First-principles data

r2SCAN run on Rh2HfIn (I4/mmm, tetragonal) finished: interband ε2 (0.5 eV) = 17, interband ε2 (0.75 eV) = 14, interband ε2 (1 eV) = 16, interband ε2 (1.25 eV) = 18, interband ε2 (1.5 eV) = 17, interband ε2 (2 eV) = 19
r2SCAN run on Sc4Ir7Ga6 (Im-3m, cubic) finished: shear modulus = 77.4 GPa, Young's modulus = 203 GPa, Poisson ratio = 0.31, density = 11.9 g/cm³, hydrostatic bulk modulus = 180 GPa, universal anisotropy index = 0.00